Simulation summary

When KLiMnBr₄ [P2₁/m] is calculated with r2SCAN+U+rVV10, the unit cell volume is 409.4 Å³ and the number of atoms in the cell is 14.
When Cu₂SiS₃ [Imm2] is calculated with r2SCAN, the cell volume (Z = 2) is 209.0 Å³ and the volume per atom is 17.42 Å³.
We ran r2SCAN on MgIn₂SnN₄ [I4̄] and found that its unit-cell volume (16 atoms) is 235.7 Å³.
When ordered Mg₀.₅Zn₀.₅Hf₂O₅ [Amm2] is calculated with PBEsol, the conventional cell volume is 420.1 Å³ and the number of atoms in the cell is 32.
We ran r2SCAN on Tl₄V₂O₇ [P3̄m1] and found that its cell volume V (13 atoms) is 237.5 Å³.
When Nb₄ZrB₆ [Cmmm] is calculated with PBEsol, the unit cell volume is 239.1 Å³ and the number of atoms in the cell is 22.
We ran HSE06 on MgBi2F8 [C2/m] and found that its unit cell volume (Z = 2) is 320.6 Å³ and its volume per atom is 14.57 Å³.
When V₆GaSi [Pm3̄] is calculated with r2SCAN, the cell volume (Z = 1) is 104.9 Å³.
We ran r2SCAN on Pb2SnHgSe4 [P2/m] and found that its volume of the conventional unit cell is 219.2 Å³ and its number of formula units Z is 1.
When LaZrO₂ [P3] is calculated with r2SCAN, the unit-cell volume (Z = 19) is 1269 Å³.
We ran r2SCAN on Sc₂MnRh₃ [Cmmm] and found that its unit cell volume is 187.7 Å³ and its number of formula units Z is 2.
We ran PBEsol on Ag3InAl2Se6 [I-42d] and found that its cell volume V is 1206 Å³ and its number of formula units Z is 4.
We ran HSE06 on ZnSnAsSb [Cc] and found that its cell volume (16 atoms) is 455.3 Å³ and its volume per atom is 28.46 Å³.
When rhombohedral Al₄C₃ is calculated with LDA, the volume of the unit cell (hexagonal axes) is 236.8 Å³ and the number of atoms in the cell is 21.
When Te-I is calculated with PBEsol, the conventional cell volume is 96.07 Å³, the number of atoms in the cell is 3 and the volume per atom is 32.02 Å³.
We ran r2SCAN on MgPbHg₂S₄ [I4̄2m] and found that its volume of the conventional unit cell (16 atoms) is 434.0 Å³.
We ran HSE06 on KTaO₃ [Pm3̄m] and found that its unit cell volume (5 atoms) is 63.43 Å³.
When NaTlMnI₆ [P312] is calculated with r2SCAN+U+rVV10, the cell volume is 325.2 Å³ and the number of atoms in the cell is 9.
We ran OFR2 on Ti₂NbMo₅ [C2/m] and found that its unit cell volume is 251.4 Å³ and its number of formula units Z is 2.
We ran r2SCAN0 on RbCN [Pmmn] and found that its unit cell volume is 156.5 Å³, its number of atoms in the cell is 6 and its volume per atom is 26.08 Å³.
When LaSb₉As [P4/nmm] is calculated with r2SCAN+rVV10, the volume of the unit cell is 629.0 Å³ and the number of atoms in the cell is 22.
When KHoTi₂O₆ [Cmmm] is calculated with r2SCAN, the unit-cell volume (Z = 4) is 455.2 Å³.
When TiCuAl₅ [P4/mmm] is calculated with OFR2, the unit cell volume (7 atoms) is 108.7 Å³.
When TiAl₆ [C2/m] is calculated with EAM (force field), the unit cell volume is 236.7 Å³, the number of formula units Z is 2 and the volume per atom is 16.91 Å³.
When La2SSe2 [P-6m2] is calculated with PBE, the unit cell volume is 175.6 Å³ and the number of formula units Z is 1.
When TiNb₃Co₇Ni [R3m] is calculated with PET-OMat-S (machine-learned potential), the unit-cell volume (hexagonal axes) is 453.2 Å³ and the number of formula units Z is 3.
We ran r2SCAN on ordered Hf₀.₂₅Ti₀.₇₅O₂ [P4̄m2] and found that its volume of the unit cell (12 atoms) is 121.3 Å³.
When Rh4Ni3PtGe4 [P-43m] is calculated with PBEsol, the unit cell volume (Z = 1) is 175.1 Å³ and the volume per atom is 14.59 Å³.
We ran SOGGA on KNS₃ [R3m] and found that its unit-cell volume (hexagonal axes, 15 atoms) is 330.2 Å³.
When TiSiO₄ [I4̄] is calculated with PBE+U, the unit cell volume (12 atoms) is 232.8 Å³.
When Li2NbVF6 [R3] is calculated with PBEsol (remark: doubtful), the unit-cell volume (hexagonal axes) is 306.8 Å³, the number of formula units Z is 3 and the volume per atom is 10.23 Å³.
We ran r2SCAN+rVV10+SOC on SrPb₄Se₂S₃ [Immm] and found that its volume of the unit cell is 549.9 Å³, its number of atoms in the cell is 20 and its volume per atom is 27.49 Å³.